Computed values

HSE06 run on cesium yttrium magnesium fluoride (CsYMgF6) [#216] finished: total magnetic moment = 0.00 μB/formula unit
r²SCAN run on potassium copper manganese sulfide (KCuMnS2) [#119] finished: total magnetic moment = 0.00 μB/formula unit
r²SCAN run on Mg-In compound Mg2In [#189] finished: total magnetic moment = 0.00 μB/formula unit
r²SCAN run on CaMnBeP2 [P21/c] finished: total magnetic moment = 0.00 μB/formula unit
r²SCAN run on Zn7O6S [#5] finished: total magnetic moment = 0.00 μB/formula unit
PBEsol run on barium cobalt platinum phosphide (BaCoPtP2) [#119] (remark: another spin order may be lower) finished: total magnetic moment = 0.91 μB/formula unit
r2SCAN+rVV10 run on CsCo3Ge4 [R-3m] (remark: the magnetic order is undecided) finished: total magnetic moment = 0.47 μB/formula unit
MS-PBEl run on TaFeNiAl [I-4m2] (remark: another spin order may be lower) finished: total magnetic moment = 1.99 μB/formula unit
r2SCAN0 run on zircon-type europium vanadate finished: total magnetic moment = 6.0 μB/formula unit
r2SCAN+U+rVV10 run on InVTe2O8 [P21/c] finished: total magnetic moment = 0.00 μB/formula unit
r²SCAN run on YBe2B4O8(BO3) [#33] finished: total magnetic moment = 0.00 μB/formula unit
r2SCAN+rVV10 run on Ti2MoPb [P4/mmm] finished: total magnetic moment = 0.00 μB/formula unit
r2SCAN+rVV10 run on beta-tellurium trioxide finished: total magnetic moment = 0.00 μB/formula unit
r²SCAN run on thallium strontium telluride (Tl2SrTe4) [#66] finished: total magnetic moment = 0.00 μB/formula unit
r²SCAN run on Mn4NiIrAs [P4/mmm] finished: total magnetic moment = 0.00 μB/formula unit
PBEsol run on NaBO2 [P21/c] finished: total magnetic moment = 0.00 μB/formula unit